r2SCAN+rVV10 gives amorphous Ca–O–Al–Si–Mg (20.1 at.% Ca, 56.1 at.% O, 18.7 at.% Al, 2.7 at.% Si and 2.4 at.% Mg) (remark: a learned potential made the glass) a vibrational contribution to the entropy at 300 K of 2.10 k_B per atom and a ZPE of 77.2 meV per atom.

r2SCAN+U gives Cs2 F12 Mn3 Pu1 in C2/m, No. 12 an energy above the convex hull of 44 meV per atom, a total density of states (TDOS) at E$_{F}$ of 0.38 per eV per atom, a bare linear specific-heat coefficient γ$_{b}$ of 16.2 mJ/(mol K²), a density of 4.58 g cm⁻³ and an electronic density of states N(E$_{F}$) with SO coupling of 0.37 per eV per atom.

PBEsol+DMFT predicts that Co1 Cr3 Nb2 in R$\bar{3}$m, No. 166 has an electronic specific heat coefficient of 32.064 mJ/(mol K²).

PBEsol predicts that Ag1 Ba2 F1 O2 in R$\bar{3}$m, No. 166 has a lowest zone-center optical phonon frequency (negative if imaginary) of 43.51 cm^-1, an average high-frequency dielectric constant of 3.748, a linear CTE α$_{avg}$ (300 K) of 16.29 ×10⁻⁶ K⁻¹, a mode-averaged Grüneisen parameter at T = 300 K of 1.412, a heat capacity C$_{p}$ at 300 K of 137.88 J/(mol K) and an entropy at 298.15 K of 214.02 J/(mol K).

PBEsol+DMFT predicts that In2 Nb1 Zn1 in P4/mmm, No. 123 has an electronic specific heat coefficient of 7.496 mJ/(mol K²).

r²SCAN predicts that Y3Pd3Zn in Cmcm has an energy above the convex hull of 43 meV per atom, a cohesive energy per atom of 4.55 eV atom⁻¹, a total density of states (TDOS) at E$_{F}$ of 0.66 per eV per atom, a bare linear specific-heat coefficient γ$_{b}$ of 10.85 mJ/(mol K²) and a density of 7.23 g cm⁻³.

r²SCAN gives Ca3Zn4 in Immm an energy above the convex hull of 17 meV per atom, a cohesive energy per atom of 2.00 eV atom⁻¹, a total density of states (TDOS) at E$_{F}$ of 0.78 per eV per atom, a bare linear specific-heat coefficient γ$_{b}$ of 12.95 mJ/(mol K²) and a density of 3.73 g cm⁻³.

r²SCAN gives Ge1 O5 Sn1 Sr1 in C2/c, No. 15 a C$_{V}$,m at 50 K of 25.6 J/(mol K), a C$_{V}$,m at 100 K of 66.4 J/(mol K), a C$_{V}$,m at 200 K of 121.6 J/(mol K), a C$_{V}$,m at 298 K of 151.2 J/(mol K), a C$_{V}$,m at 600 K of 184.0 J/(mol K) and a C$_{V}$,m at 1000 K of 193.6 J/(mol K).